{"formula": "Hf1 Se1 Si1", "sg": "I4/mmm", "xc": "r2SCAN+rVV10", "rigidity modulus [GPa]": 49, "E [GPa]": 115}
{"formula": "potassium lanthanum yttrium selenide K3LaY2Se6", "sg": "C2/m", "xc": "r2SCAN+rVV10 shifted to the HSE06 gap", "index of refraction at 589 nm for light polarized perpendicular to the ab-plane": 2.29, "refractive index along the b axis at 589 nm": 2.45, "real part of the refractive index for E ∥ a at 589 nm": 2.45}
{"formula": "chalcopyrite MgSnSb2", "case": "O_Sb defect, at the chemical potential limit most favorable to the defect", "xc": "r2SCAN+rVV10 with HSE06 band edges", "formation energy in the +1 charge state with the Fermi level at the valence band maximum [eV]": 2.96, "formation energy in the 0 charge state with the Fermi level at the valence band maximum [eV]": 3.14, "formation energy in the -1 charge state with the Fermi level at the valence band maximum [eV]": 3.47}
{"formula": "barium titanium sulfide Ba2TiS4", "sg": "Pnma", "xc": "r2SCAN+rVV10 and r2SCAN", "strongest IR peak position [1/cm]": 461, "integrated molar absorption coefficient of the strongest IR band [km/mol]": 620, "total IR intensity [km/mol]": 2692, "highest polar longitudinal optical phonon frequency [1/cm]": 505}
{"formula": "hafnium selenide Hf2Se5", "sg": "P2_1/m", "xc": "DFT-r2SCAN", "mass density [g/cm3]": 6.97, "E_hull (compound itself excluded from the hull) [meV/atom]": 3, "atomisation energy per atom [eV per atom]": 4.95}
{"formula": "Ca5As2OS", "sg": "Cmc21", "xc": "DFT-r2SCAN", "B0 [GPa]": 43}
{"formula": "o-LuMnO3", "xc": "r2SCAN+U", "electron DOS effective mass [mₑ]": 1.8, "effective density of states in the conduction band at room temperature [cm^-3]": 6.1e+19, "ΔE to next CB (same spin) [eV]": 0.33, "ΔE from CBM to opposite-spin CBM [eV]": 1.94, "hole effective mass [mₑ]": 2.5, "hole DOS effective mass [mₑ]": 2.7}
{"formula": "sodium neptunium tin chloride NaNpSn2Cl8", "sg": "P-1", "xc": "DFT-HSE06", "calculated E_gap [eV]": 3.21}
{"formula": "Br2 Cl6 Hf1", "sg": "C2/c", "xc": "r2SCAN+rVV10", "electron effective mass at 2° from the c axis [mₑ]": 3.4, "electron effective mass along the b axis [mₑ]": 21, "electron effective mass at 2° from the normal to the bc plane [mₑ]": 26}
{"formula": "rubidium sulfide Rb2S2", "sg": "P-62m", "case": "As_S defect, 4h site at (1/3, 2/3, 0.18), under growth conditions most favorable to the defect", "xc": "r2SCAN+rVV10 with HSE06 band edges", "formation energy with the Fermi level at midgap [eV]": 2.24}
{"formula": "L12 ScAl3", "case": "holes in the valence band", "xc": "HSE06 + spin-orbit coupling", "Seebeck coefficient at 600 K and a carrier concentration of 1e+18 cm⁻³ [uV/K]": 2, "Seebeck coefficient at 600 K and a carrier concentration of 1e+19 cm⁻³ [uV/K]": 2, "Seebeck coefficient at 600 K and a carrier concentration of 1e+20 cm⁻³ [uV/K]": 2, "Seebeck coefficient at 600 K and a carrier concentration of 1e+21 cm⁻³ [uV/K]": 1}
{"formula": "C8 Si5 Ti3", "sg": "P3m1", "xc": "DFT-HSE06", "E_f [eV per atom]": -0.20}
{"formula": "Mn-Fe-Al compound MnFeAl2", "sg": "P4/mmm", "case": "(100) plane strained biaxially by +2%", "xc": "DFT-PBEsol", "atomic volume [A^3/atom]": 12.3}
{"formula": "La4PtCu3", "sg": "Pmm2", "xc": "DFT-r2SCAN", "rigidity modulus [GPa]": 10.8, "E [GPa]": 30.5, "Poisson's ratio ν": 0.41, "mass density [g/cm3]": 7.74, "bulk modulus of elasticity [GPa]": 57.6, "universal anisotropy index A^U": 1.3}
{"formula": "Rb4HIBr2", "sg": "P2/m", "xc": "DFT-PBEsol", "lowest optical phonon frequency at Γ (imaginary shown as negative) [1/cm]": 17.58, "ε∞ (isotropic average)": 2.732, "directionally averaged long-wavelength refractive index": 1.653}
{"formula": "barium indium oxide BaIn2O4", "sg": "R-3m", "xc": "r2SCAN+D3(BJ)", "E_f [eV per atom]": -2.09}